Computed values

* tetragonal Rh2PdAl (No. 123): MACE-MPA-0 (machine-learned potential) (remark: without LO-TO splitting) top zone-centre optical mode 227 1/cm